monoclinic Ag2ZnSnTeS3 (Cm) by r²SCAN+rVV10 → VB1–VB2 splitting 0.28 eV
orthorhombic intermetallic Ca4Cu3In (Pmm2) by r2SCAN meta-GGA → single-crystal elastic constant C44 21.1 GPa, single-crystal elastic constant C55 21.6 GPa, single-crystal elastic constant C66 25.1 GPa